Simulation summary

ZnTiF6 (R-3) by hybrid DFT (HSE06) -> computed direct gap Eg^dir 6.58 eV, computed energy gap including spin-orbit interaction 6.54 eV
C7H12N4O3S (P21) by r²SCAN+rVV10 -> computed direct gap Eg^dir 3.39 eV
CsAgDyCl5 (C2/c) by hybrid DFT (HSE06) (remark: 4f levels left out) -> computed direct gap Eg^dir 4.80 eV
PoTe2 (P-3m1) by HSE06+D3 -> computed direct gap Eg^dir 0.47 eV, ρ_calc 7.99 g/cm^3
TmP5O14 (C2/c) by hybrid DFT (HSE06) (remark: 4f levels left out) -> computed direct gap Eg^dir 7.56 eV
La3AgGeSe7 (P63) by hybrid DFT (HSE06) -> computed direct gap Eg^dir 2.29 eV, computed energy gap including spin-orbit interaction 2.11 eV, computed lowest direct bandgap including spin-orbit interaction 2.18 eV
CaAl2Te4 (P4/nbm) by hybrid DFT (HSE06) -> computed direct gap Eg^dir 2.04 eV, computed energy gap including spin-orbit interaction 1.83 eV, computed lowest direct bandgap including spin-orbit interaction 1.83 eV
GaAl2P3 (Cc) by hybrid DFT (HSE06) -> computed direct gap Eg^dir 2.63 eV, computed energy gap including spin-orbit interaction 2.27 eV
ZnBeTe2 (Cm) by hybrid DFT (HSE06) -> computed direct gap Eg^dir 2.99 eV, computed energy gap including spin-orbit interaction 2.47 eV, computed lowest direct bandgap including spin-orbit interaction 2.78 eV